KMnTiSe₃ in P1̄, triclinic
functional: r2SCAN shifted to the HSE06 gap
computed offset of the absorption onset above the band gap: 0.15 eV
direct absorption onset at α = 10 μm⁻¹: 2.33 eV
α at 589 nm (direct transitions only): 7.9 per μm
ideal solar conversion efficiency of a 0.5 micron thick PV cell without phonon-assisted absorption: 26.2 %

Cs₂SnAs₂S₆ in P3̄m1, trigonal
functional: r2SCAN+rVV10 shifted to the HSE06 gap
computed offset of the absorption onset above the band gap: 0.89 eV
direct absorption onset at α = 10 μm⁻¹: 3.17 eV
α at 589 nm (direct transitions only): 1.2 per μm
ideal solar conversion efficiency of a 0.5 micron thick PV cell without phonon-assisted absorption: 11.2 %